Computed values

- NaCl-type PaC: r2SCAN unscreened plasma frequency 5.64 eV, rms band velocity at the Fermi level 5.14 ×10⁵ m/s, electrical resistivity times electron MFP 8.32 ×10⁻¹⁶ Ω m²
- AgAu (Pmmn): r2SCAN zz component of the Ag electric-field-gradient tensor in its principal axis system -2.83 ×10²¹ V/m², quadrupole asymmetry parameter for silver 0.55
- NaCd₂AlTe₄ (I4̄2m): PBE0 calculated min. direct gap 2.607 eV
- Zr3TiN4 (R-3m): r2SCAN shortest Ti–N bond length 2.19 Å, shortest Zr–N bond length 2.27 Å